DFT results

formula & symmetry & method & remark & ratio of bulk to shear moduli (K/G) & speed of sound (longitudinal) [km s⁻¹] & transverse speed of sound [km s⁻¹] & Debye velocity [km s⁻¹] & Debye temperature θ$_D$ [K] & glass limit of κ$_{lat}$ [W m⁻¹ K⁻¹] \\
\hline
monoclinic Ba$_2$Cu$_2$Zn$_3$ & C2/m & DFT (r2SCAN) & metallic, and in good metals electrons carry most of the heat & 2.84 & 3.31 & 1.62 & 1.82 & 191 & 0.45 \\
triclinic Na$_3$MgMn$_2$O$_6$ & P1 & r2SCAN+U & - & 1.52 & 7.47 & 4.42 & 4.90 & 670 & 1.9 \\
tetragonal LaNi$_2$P$_4$ & I4/mmm & DFT (r2SCAN) & metallic, and in good metals electrons carry most of the heat & 2.26 & 6.11 & 3.22 & 3.61 & 420 & 1.1 \\
Ca2Fe2CP2 & C2/m & DFT (r2SCAN) & metallic, and in good metals electrons carry most of the heat & 1.36 & 6.06 & 3.69 & 4.08 & 481 & 1.2 \\
cubic NiIrP & F$\bar{4}$3m & DFT (r2SCAN) & metallic, and in good metals electrons carry most of the heat & 3.66 & 5.35 & 2.39 & 2.70 & 342 & 1.0 \\
orthorhombic HfTi$_2$As & Cmcm & DFT (r2SCAN) & metallic, and in good metals electrons carry most of the heat & 1.77 & 5.43 & 3.08 & 3.43 & 393 & 0.96 \\
cubic Mo$_3$PtCuN & P2$_1$3 & DFT (r2SCAN) & metallic, and in good metals electrons carry most of the heat & 2.13 & 6.29 & 3.38 & 3.78 & 480 & 1.3 \\
monoclinic V$_5$Se$_2$S$_2$ & C2/m & DFT (r2SCAN) & - & 1.20 & 4.87 & 3.06 & 3.37 & 391 & 0.93 \\
rhombohedral Bi$_8$Se$_3$ & R$\bar{3}$m & r2SCAN+rVV10 & metallic, and in good metals electrons carry most of the heat & 1.90 & 2.66 & 1.48 & 1.65 & 154 & 0.31 \\
La2CoF8 & C2/m & r2SCAN+U & - & 3.50 & 4.89 & 2.22 & 2.51 & 301 & 0.84 \\
tetragonal FeZn$_4$ & I4/m & DFT (r2SCAN) & metallic, and in good metals electrons carry most of the heat & 2.96 & 4.48 & 2.16 & 2.43 & 305 & 0.87 \\
monoclinic CsMoO(P$_2$O$_7$) & P2$_1$/c & r2SCAN+U & - & 1.68 & 4.27 & 2.46 & 2.73 & 326 & 0.82 \\
trigonal CaNi$_2$F$_6$ & P$\bar{3}$1m & r2SCAN+U & - & 2.54 & 5.82 & 2.96 & 3.31 & 423 & 1.2 \\
orthorhombic LaSc$_2$S$_4$ & Cmcm & DFT (r2SCAN) & metallic, and in good metals electrons carry most of the heat & 1.84 & 6.04 & 3.40 & 3.78 & 406 & 0.93 \\
CaMg14Ga & Amm2 & DFT (r2SCAN) & metallic, and in good metals electrons carry most of the heat & 2.46 & 5.39 & 2.77 & 3.10 & 324 & 0.75 \\
tetragonal BaIrZn$_2$Ga & P4/mmm & DFT (r2SCAN) & metallic, and in good metals electrons carry most of the heat & 2.19 & 4.14 & 2.20 & 2.46 & 258 & 0.59 \\
SrIn5Ga2 & Immm & DFT (r2SCAN) & metallic, and in good metals electrons carry most of the heat & 4.14 & 2.96 & 1.26 & 1.43 & 143 & 0.35 \\
cubic Cs$_2$NaCuF$_6$ & Fm$\bar{3}$m & DFT (r2SCAN) & - & 2.08 & 3.85 & 2.09 & 2.33 & 274 & 0.70 \\
HfZr3Se8 & R-3m & r2SCAN+rVV10 & - & 1.92 & 3.12 & 1.73 & 1.93 & 193 & 0.42 \\
orthorhombic Y$_3$PdZn$_3$ & Imm2 & DFT (r2SCAN) & metallic, and in good metals electrons carry most of the heat & 2.94 & 4.07 & 1.97 & 2.21 & 235 & 0.57 \\
monoclinic Sr$_4$NiRh$_2$C$_5$ & C2/m & DFT (r2SCAN) & metallic, and in good metals electrons carry most of the heat & 2.55 & 4.73 & 2.40 & 2.69 & 303 & 0.76 \\
orthorhombic Ta$_2$Nb$_2$Pd & Fmmm & DFT (r2SCAN) & metallic, and in good metals electrons carry most of the heat & 4.25 & 4.49 & 1.90 & 2.15 & 247 & 0.69 \\
tetragonal Y$_2$Ni$_4$GaGe$_3$ & P$\bar{4}$m2 & DFT (r2SCAN) & metallic, and in good metals electrons carry most of the heat & 2.43 & 5.29 & 2.73 & 3.05 & 363 & 0.95 \\
Mg2Pd9Sb & P4/mmm & DFT (r2SCAN) & metallic, and in good metals electrons carry most of the heat & 3.53 & 4.53 & 2.05 & 2.32 & 276 & 0.77 \\